Simulation summary

Crystal, Space group, Method, Remark, Total magnetic moment per formula unit [μB]
CoPt₂Fe₂, "I4mm, tetragonal", rev-vdW-DF2, another spin order may be lower, 7.96
BaSn₂O₅, "Cmce, orthorhombic", DFT-HSE06, -, 0.00
Ge₂Si, "I4/mmm, tetragonal", DFT-r2SCAN, -, 0.00
YRhTe, "Pnma, orthorhombic", DFT-r2SCAN, -, 0.00
gamma′-Fe₄C, -, DFT-PBEsol, -, 7.95
CaLuRhPt, "F-43m, cubic", DFT-r2SCAN, -, 0.00
LiCuRuF₆, "Pc, monoclinic", DFT-r2SCAN, -, 2.00
InGaF₄, "P2₁/c, monoclinic", DFT-r2SCAN, -, 0.00